DFT results

## As2S2Se (Pnnm)
r2SCAN results
enthalpy of formation: -0.01 eV atom⁻¹